DFT results

SnICl (space group Pnma, no. 62), conduction electrons by r2SCAN with spin–orbit coupling => Seebeck coefficient (1e+18 cm⁻³ doping, 300 K) -523 uV/K, Seebeck coefficient (1e+19 cm⁻³ doping, 300 K) -326 uV/K, Seebeck coefficient (1e+20 cm⁻³ doping, 300 K) -143 uV/K, Seebeck coefficient (1e+21 cm⁻³ doping, 300 K) -47 uV/K